## ScAuAl in P-62m
r2SCAN meta-GGA results
volume of the conventional unit cell (Z = 3): 166.0 Å³

## GeOS in P4/nmm
LDA+U results
volume of the unit cell: 78.52 Å³
number of formula units Z: 2
volume per atom: 13.09 Å³

## CdCuPb2O4 in I4mm
r²SCAN+rVV10 results
cell volume V: 798.3 Å³
number of formula units Z: 6

## HgP2 in P63/mmc
vdW-DF-cx results
cell volume V: 130.9 Å³
number of atoms in the cell: 6